r2SCAN+rVV10 predicts that CoCuSe₂Br₄ (No. 9) has a volume of the unit cell (Z = 4) of 793.0 Å³.
AM05 gives SnZrS₄ (No. 65) a conventional cell volume of 275.6 Å³ and a number of atoms in the cell of 12.
DFT-r2SCAN predicts that Y2Ni2Te (P-6m2) has a unit-cell volume (5 atoms) of 111.1 Å³.
r2SCAN+rVV10 predicts that AuSn2GeTe4 (P2/m) has a cell volume of 220.7 Å³, a number of atoms in the cell of 8 and a volume per atom of 27.59 Å³.
DFT-r2SCAN predicts that MoCa₂N₃ (No. 15) has a unit cell volume (Z = 8) of 696.0 Å³.
PBE+D3(BJ) predicts that SnMgO2 (P4mm) has a unit cell volume of 68.19 Å³ and a number of atoms in the cell of 4.
PBE+D3(BJ) gives GaB5N4P2 (Amm2) a unit cell volume of 287.9 Å³, a number of formula units Z of 2 and a volume per atom of 12.00 Å³.
DFT-PBEsol gives IrY₆S₁₂ (No. 148) a unit-cell volume (hexagonal axes, 57 atoms) of 1258 Å³.
DFT-PBEsol predicts that Ti2SiC (R3m) has a unit-cell volume (hexagonal axes, Z = 3) of 151.2 Å³.
HISS predicts that AlCuZnHf (No. 216) has a unit cell volume (16 atoms) of 247.2 Å³.
r2SCAN+U predicts that CsCeC₂O₆ (No. 15) has a unit-cell volume (Z = 4) of 622.4 Å³.
DFT (LDA) gives Ga3AlSb4 (Amm2) a volume of the conventional unit cell (16 atoms) of 446.8 Å³ and a volume per atom of 27.93 Å³.
PET-OMAD-S (machine-learned potential) predicts that In2Al2NP3 (C2) has a volume of the unit cell (16 atoms) of 315.3 Å³.
DFT-PBEsol gives W10GeSi5 (Fmm2) a volume of the unit cell (64 atoms) of 917.0 Å³.
DFT-PBE predicts that B2 MgLu has a unit cell volume (2 atoms) of 51.89 Å³ and a volume per atom of 25.95 Å³.
DFT (LDA) gives CdLaCsS₃ (No. 63) a volume of the unit cell of 685.7 Å³ and a number of atoms in the cell of 24.
DFT-r2SCAN predicts that HfMnCu₆Sb₆F₄₂ (No. 2) has a unit cell volume (Z = 1) of 801.4 Å³.
SevenNet-l3i5 (machine-learned potential) gives Rb₃TeO₃F₃ (No. 146) a unit cell volume (hexagonal axes) of 600.7 Å³, a number of atoms in the cell of 30 and a volume per atom of 20.02 Å³.
PET-OMAD-S (machine-learned potential) predicts that ZnCdS₂ (No. 156) has a unit cell volume of 175.2 Å³ and a number of formula units Z of 2.
DFT-HSE06 predicts that MgCd4Te5 (R3m) has a unit cell volume (hexagonal axes) of 1051 Å³, a number of formula units Z of 3 and a volume per atom of 35.02 Å³.
optB88-vdW gives AgO₂ (No. 71) a cell volume V of 159.7 Å³ and a number of atoms in the cell of 12.
PBE+D3(BJ) predicts that trigonal Te (P3121) has a volume of the unit cell of 96.14 Å³, a number of atoms in the cell of 3 and a volume per atom of 32.05 Å³.
DFT-r2SCAN predicts that Ti3SiC (Cmcm) has a cell volume V of 270.2 Å³ and a number of formula units Z of 4.
DFT-HSE06 gives MgBa₂H₂O₂ (No. 139) a conventional cell volume of 234.2 Å³, a number of formula units Z of 2 and a volume per atom of 16.73 Å³.
DFT-PBEsol gives Al₄Ni₃Pt (No. 229) a unit cell volume (16 atoms) of 199.8 Å³ and a volume per atom of 12.49 Å³.
DFT-PBEsol gives Ga₂BN₂P (No. 44) a cell volume V of 138.4 Å³ and a number of formula units Z of 2.
DFT-r2SCAN predicts that Ga₄Zn₇Y₃ (No. 12) has a unit cell volume of 495.6 Å³ and a number of atoms in the cell of 28.
DFT-r2SCAN gives Al₇Ca₄Na₄F₃₃ (No. 139) a unit-cell volume (96 atoms) of 1275 Å³ and a volume per atom of 13.28 Å³.
DFT-PBEsol predicts that Al₂ZrSi (No. 119) has a cell volume V (Z = 2) of 129.9 Å³.
PBEsol+D3 gives AlInO3 (R3c) a unit cell volume (hexagonal axes) of 304.6 Å³ and a number of formula units Z of 6.
DFT-PBE gives L12 Mn3Pt (Pm-3m) a unit cell volume (4 atoms) of 51.56 Å³.
DFT-r2SCAN predicts that PtCu₂Y₂SrBa₂O₁₀ (No. 12) has a unit cell volume of 504.4 Å³ and a number of formula units Z of 2.